r2SCAN+U gives ZrVSi2O7 (C2) a net magnetic moment μ of 0.00 μB/atom.